DFT results

With PBEsol, we obtain for cubic ZrB12 (Fm-3m) (+2% (001) biaxial strain, out-of-plane dimension fixed) a N(E) within ~0.4 eV of E_F of 0.104 states/eV per atom, an elastic strain energy of 10.97 meV/atom and a mean in-plane normal stress in the tension-positive convention of 10.98 GPa.
With vdW-DF3-opt2, we obtain for indium substituting for silicon (In_Si) in hexagonal LaZnSi (P6_3/mmc) (1/12 substitution) a N(E) within ~0.4 eV of E_F of 0.647 states/eV per atom.
Calculations on tetragonal ZrPd3 (I4/mmm) with HSE06 yield a N(E) within ~0.4 eV of E_F of 0.284 states/eV per atom.
Calculations on HfTaGe (I4/mmm) with r²SCAN yield a N(E) within ~0.4 eV of E_F of 0.415 states/eV per atom.
Calculations on neutral tantalum on the cobalt site (Ta_Co) in cubic TaRuCoZn (F-43m) (32 atoms/cell) with BLYP yield a N(E) within ~0.4 eV of E_F of 0.458 states/eV per atom.
Calculations on hexagonal MgRh6Si4 (P-6m2) with optB86b-vdW yield a N(E) within ~0.4 eV of E_F of 0.389 states/eV per atom.
With r2SCAN+SOC, we obtain for Ta5MoCN5 (P3m1) a N(E) within ~0.4 eV of E_F of 0.236 states/eV per atom.
Calculations on monoclinic ordered CeCoSi1.5Ge1.5 (C2) with LDA yield a N(E) within ~0.4 eV of E_F of 1.750 states/eV per atom and an energy relative to the composition-weighted average of CeCoGe3 and CeCoSi3 in their I4mm forms of 4.954 meV/atom.
Calculations on neutral sulfur on the hafnium site (S_Hf) in trigonal Hf2Zr2NbS10 (P-3m1) (45 atoms/cell) with HSEsol yield a N(E) within ~0.4 eV of E_F of 0.150 states/eV per atom.
Calculations on a neutral Pd-on-Co antisite in CoPd2 (I4/mmm) (27-atom cell) with PBEsol yield a N(E) within ~0.4 eV of E_F of 1.086 states/eV per atom, a spin polarization near the Fermi level of -59.15 %, a total spin moment m_s of the cell of 22.96 Bohr magnetons and a maximum spin magnetic moment on a single atom of 2.074 Bohr magnetons.
Calculations on silver substituting for indium (Ag_In) in cubic ZrIn6 (Fm-3m) (1/24 substitution) with HSE06 yield a N(E) within ~0.4 eV of E_F of 0.443 states/eV per atom.
With r²SCAN, we obtain for a neutral native antimony interstitial (Sb_i) in monoclinic Zr10AlSnSb4 (C2) (32 atoms/cell) a N(E) within ~0.4 eV of E_F of 0.630 states/eV per atom.